Computed values

ordered Ta0.25Nb0.75N (space group Cm) by PBEsol -> highest zone-centre vibration of the computed cell 610.4 cm⁻¹
Na2ScCrO4 (space group P2/m) by PBEsol+DMFT -> largest lasting moment of a d shell in the paramagnet 2.929 μB, largest instantaneous moment of a d shell 3.068 μB
ordered TlIn0.5Al0.5F3 (space group R-3) by r2SCAN -> field gradient Vzz (Tl) -3.08 ×10²¹ V/m², field gradient's asymmetry (Tl) 0.00, field gradient Vzz (In) 1.13 ×10²¹ V/m², field gradient's asymmetry (In) 0.00, quadrupole coupling size (In) 21.1 MHz, highest NQR line (In) 3.52 MHz
Zr3NiN (space group Cmcm) by r2SCAN -> states at the Fermi level per eV per atom of its element (Zr 4d) 0.54, states at the Fermi level per eV per atom of its element (Ni 3d) 0.39, states at the Fermi level per eV per atom of its element (N 2p) 0.052
MgLa2Co2 (space group Cmmm) by SevenNet-l3i5 (machine-learned potential) -> volume 23.6 Å³/atom
Pnma LaScO3(100) on Immm Na2PtO2(001) by r2SCAN+rVV10 -> work of separation 0.916 J/m², shortest distance across 2.23 Å, interface dipole 1.20 eV
YCuZnP2 (space group P3m1), at 300 K by r2SCAN -> median free path (heat carriers) 43 nm, median speed (heat carriers) 2.7 km/s, median lifetime (heat carriers) 14 ps
Cs7Cd3Br13 (space group I4/mcm) by r2SCAN+SOC -> valence spin splitting 0.00 meV, valence spin splitting coefficient α 0.00 eV Å, conduction spin splitting 0.00 meV, conduction spin splitting coefficient α 0.00 eV Å